Simulation summary

| Compound | Space group | Functional | E$_{f}$ [eV atom⁻¹] |
|---|---|---|---|
| Mo$_{2}$TiHf | No. 225 | DFT (r2SCAN) | 0.05 |
| La3Th | P4/mmm | r2SCAN+rVV10 | 0.02 |